{"compound": "Fr4RhO4", "space_group": "C2/m", "method": "r2SCAN+rVV10", "net magnetic moment [μB per formula unit]": 0.00}
{"compound": "Sr₂HfRuO₆", "space_group": "P4/mmm, no. 123", "method": "r2SCAN+rVV10", "remark": "another spin order may be lower", "net moment per formula unit [μB]": 2.0}